Calculated properties

N-type conduction in CaZn(AsO4)F (C2/c) was studied in HSE06+SOC, where its Seebeck coefficient at 600 K (doping 1e+18 per cm³) equals -472 μV/K, its Seebeck coefficient at 600 K (doping 1e+19 per cm³) equals -277 μV/K and its Seebeck coefficient at 600 K (doping 1e+20 per cm³) equals -108 μV/K. Within r²SCAN+SOC, hole-type charge carriers in Bi4Te3Se3 (R3m) (remark: The undoped crystal's own electrons and holes change the coefficient by 10 μV/K or more up to 10¹⁹ per cm³ at 300 K, up to 10²⁰ at 600 K and up to 10²⁰ at 900 K, and the second set's often at heavier doping and lower temperature too. Those values hang on the gap, and on giving electrons and holes the same relaxation time. r2SCAN usually makes a gap too narrow. HSE06 gives these bands a gap of 0.17 eV) is found to have a Seebeck coefficient at 600 K (doping 1e+20 per cm³) of 190 μV/K and a Seebeck coefficient at 600 K (doping 1e+21 per cm³) of 61 μV/K. Hole-type charge carriers in Ba2Cu2O3 (C2/m) was studied in HSE06+SOC, where its Seebeck coefficient at 600 K (doping 1e+18 per cm³) equals 848 μV/K, its Seebeck coefficient at 600 K (doping 1e+19 per cm³) equals 650 μV/K, its Seebeck coefficient at 600 K (doping 1e+20 per cm³) equals 452 μV/K and its Seebeck coefficient at 600 K (doping 1e+21 per cm³) equals 255 μV/K. Within HSE06+SOC, hole-type charge carriers in silicon monotelluride (Cm) is found to have a Seebeck coefficient at 600 K (doping 1e+18 per cm³) of 636 μV/K, a Seebeck coefficient at 600 K (doping 1e+19 per cm³) of 439 μV/K, a Seebeck coefficient at 600 K (doping 1e+20 per cm³) of 245 μV/K and a Seebeck coefficient at 600 K (doping 1e+21 per cm³) of 84 μV/K. Within r²SCAN+SOC, electrons in Mg2Pt3O8 (C2/m) is found to have a Seebeck coefficient at 600 K (doping 1e+18 per cm³) of -754 μV/K, a Seebeck coefficient at 600 K (doping 1e+19 per cm³) of -556 μV/K, a Seebeck coefficient at 600 K (doping 1e+20 per cm³) of -358 μV/K and a Seebeck coefficient at 600 K (doping 1e+21 per cm³) of -162 μV/K.